Computed values

[DFT (r2SCAN)] CoNiCu6 (R3m) (remark: another spin order may be lower): net moment = 2.50 μB/formula unit
[DFT-PBEsol] TiMnSb (Pnma): net moment = 2.02 μB/formula unit
[r²SCAN+rVV10] 4H-tin(IV) sulfide (P63mc): net moment = 0.00 μB/formula unit
[hybrid DFT (HSE06)] MnGa(AsO4)2 (C2): net moment = 4.00 μB/formula unit
[HSE03] Y2Mn2O7 (Fd-3m): net moment = 6.00 μB/formula unit
[DFT (r2SCAN)] TmBi2O4Cl (P4/mmm) (remark: other calculations of this phase find no net moment): net moment = 2.0 μB/formula unit
[r²SCAN+rVV10] CsTbO2 (P63/mmc) (remark: 4f moments left out): net moment = 0.00 μB/formula unit
[DFT (r2SCAN)] PuTcPH2 (Cmcm): net moment = 4.8 μB/formula unit
[DFT-PBEsol] In2MnTi2S6 (C2/m): net moment = 3.74 μB/formula unit
[r²SCANh] NaBi2CuTe4 (R3m): net moment = 0.00 μB/formula unit
[DFT (r2SCAN)] LiYbAlF6 (P-31c): net moment = 0.00 μB/formula unit
[DFT (r2SCAN)] ZrMn6Ge6 (P6/mmm) (remark: other calculations of this phase find no net moment): net moment = 13.30 μB/formula unit